First-principles data

Formula, Space group, System, Method, Volume [A^3/atom]
Ti2TaVN2, "P4mm, no. 99", (100) in-plane biaxial strain of -0.5%, PET-OMat-S (machine-learned potential), 12.0
TaIrRuAl, "R3m, no. 160", -, N12, 14.6